Crystal & Symmetry & Theory & Result \\
\hline
Pr3AsS5Cl2 & Cc & r2SCAN meta-GGA & effective hole mass 11° away from the [10−1] direction 1.4 mₑ; hole eff. mass (27° from ab-plane normal) 5.0 mₑ; b-axis hole mass m$_{h}$,b 8.0 mₑ \\
Na$_{2}$CeTeO$_{6}$ & R-3, no. 148 & r2SCAN meta-GGA & ab-plane hole mass 7.5 mₑ; m$_{h}$* (∥ c) 3.5 mₑ \\
Nb₃Sr₂FrO₁₀ & No. 123 & r2SCAN meta-GGA & ab-plane hole mass 2.3 mₑ; m$_{h}$* (∥ c) 24 mₑ \\
Ba$_{2}$TiSe$_{4}$ & Pnma, no. 62 & r²SCAN+rVV10 & b-axis hole mass m$_{h}$,b 0.42 mₑ; hole effective mass along [100] 1.9 mₑ; m$_{h}$* (∥ c) 2.2 mₑ \\
CaNb$_{4}$O$_{11}$ & P6$_{3}$22, no. 182 & r2SCAN meta-GGA & ab-plane hole mass 2.2 mₑ; m$_{h}$* (∥ c) 8.1 mₑ \\
C$_{16}$H$_{18}$Cl$_{2}$N$_{2}$Pd & P-1, no. 2 & r²SCAN+rVV10 & hole effective mass along [100] 7.8 mₑ \\
CaPb$_{3}$Cl$_{4}$F$_{4}$ & P4mm, no. 99 & r2SCAN meta-GGA & ab-plane hole mass 0.85 mₑ \\
KNa$_{3}$MoO$_{5}$ & C2/m, no. 12 & r2SCAN meta-GGA & hole effective mass along [100] 3.1 mₑ; b-axis hole mass m$_{h}$,b 24 mₑ \\
Y$_{3}$BiO$_{3}$ & C2/m, no. 12 & r2SCAN meta-GGA & b-axis hole mass m$_{h}$,b 0.10 mₑ; hole eff. mass (19° from ab-plane normal) 1.9 mₑ; hole eff. mass (19° from a) 9.3 mₑ \\
trigonal Co$_{3}$B$_{7}$O$_{13}$Cl boracite & - & r²SCAN+U & ab-plane hole mass 9.6 mₑ; m$_{h}$* (∥ c) 5.8 mₑ \\
CuH$_{3}$O$_{7}$STb & Pnma, #62 & r2SCAN meta-GGA & b-axis hole mass m$_{h}$,b 1.9 mₑ; m$_{h}$* (∥ c) 2.9 mₑ \\
C32H30CoN2O10 & P-1 & r²SCAN+rVV10 & hole eff. mass (4° from a) 16 mₑ \\